DFT results

Task: estimate the GGA-PBEsol result for orthorhombic Y4CdAuZn2 in No. 25.
Answer: volume of the unit cell 181.7 Å³ and number of atoms in the cell 8

Q: What does GGA-PBE give for monoclinic MnSe2O6 in No. 14?
A: The volume of the unit cell (18 atoms) is 262.3 Å³.

Q: What does r²SCAN give for monoclinic CsRbAg6S4 in No. 12?
A: The volume of the unit cell is 725.5 Å³ and the number of formula units Z is 2.

Q: What does r2SCAN+U give for orthorhombic CsBa2NpO5 in No. 71?
A: The volume of the unit cell is 363.2 Å³ and the number of formula units Z is 2.

Task: estimate the HSE result for orthorhombic LiO2Cl in No. 63 (remark: doubtful: it relaxed to a cell whose proportions differ from the given one's by over 8%).
Answer: volume of the unit cell (16 atoms) 237.7 Å³

Q: What does r2SCAN+rVV10 give for tetragonal CeTe2 in No. 129?
A: The volume of the unit cell is 186.2 Å³ and the number of formula units Z is 2.

Task: estimate the GGA-PBE result for PrNi9Tl2 in R-3m.
Answer: volume of the unit cell (hexagonal axes, 36 atoms) 517.3 Å³

Task: estimate the r2SCAN+D3(BJ) result for cubic Se in No. 221.
Answer: volume of the unit cell (1 atom) 21.92 Å³ and volume per atom 21.92 Å³

Q: What does r²SCAN give for tetragonal Mg3WIr4 in No. 123?
A: The volume of the unit cell is 118.2 Å³ and the number of atoms in the cell is 8.

Task: estimate the GGA-PBEsol result for SnCN2H5Br3 in Amm2.
Answer: volume of the unit cell 417.9 Å³, number of formula units Z 2 and volume per atom 17.41 Å³

Task: estimate the MACE-MPA-0 (machine-learned potential) result for tetragonal Pt2Cu2InSn in No. 107.
Answer: volume of the unit cell (12 atoms) 206.9 Å³

Task: estimate the r2SCAN+D3(BJ)-ATM result for trigonal TiZr6Bi in No. 143.
Answer: volume of the unit cell 534.1 Å³, number of atoms in the cell 24 and volume per atom 22.26 Å³